First-principles data

Compound; Space group; Method; Frequency of the most intense infrared-active mode [cm⁻¹]; I_IR of the most intense line [km/mol per formula unit]; ΣI_IR/V (all modes) [km/mol per Å³]; Fraction of the total IR intensity in the strongest line [%]; Highest Γ-point phonon frequency without LO–TO splitting [cm⁻¹]
In6MoO12; No. 148; r2SCAN; 289; 4958; 90.23; 24; 782
Cs2Li5Zn2Cl11; No. 146; r2SCAN; 195; 1133; 7.34; 28; 477
Li2ZrF6; No. 162; r2SCAN; 320; 1094; 34.34; 32; 579
MnAlSb2O6; No. 1; PBE+U+D3; 525; 2534; 56.23; 31; 714